DFT (PBEsol) predicts that Sr2SnSiGe [Pm] has a cell volume of 133.4 Å³ and a number of formula units Z of 1. PET-OMat-S (machine-learned potential) predicts that the nickel germanide NiGe [P2₁3] has a cell volume (Z = 4) of 105.4 Å³ and a volume per atom of 13.17 Å³. DFT (r2SCAN) gives the tantalum iron silicide Ta₃Fe₂Si [C2/m] a cell volume (Z = 20) of 1734 Å³. DFT (PBEsol) gives intermetallic DyFePt₄ [P-6m2] a cell volume (Z = 1) of 103.3 Å³. PET-OMat-S (machine-learned potential) gives Ti4GeC2P [P-6m2] a cell volume (8 atoms) of 104.3 Å³. DFT (r2SCAN) gives the molybdenum germanide MoGe₂ [Pnma] a cell volume (12 atoms) of 188.5 Å³. DFT (r2SCAN) gives ordered Cs₀.₅Rb₀.₅LaO₂ [P-6m2] a cell volume (8 atoms) of 163.5 Å³. r2SCAN+U gives the bismuth iron oxide Bi₂₅FeO₄₀ [P23] a cell volume (Z = 1) of 1078 Å³.